Calculated properties

cubic NbMnRuGa in F-43m, -3% biaxial strain in the (001) plane
functional: GGA-PBEsol
M$_{orb}$ for the most magnetic atomic species: 0.036 μ_B
elastic strain energy: 23.91 meV atom⁻¹
average in-plane stress (σ$_{xx}$ + σ$_{yy}$)/2 (tensile > 0): -9.152 GPa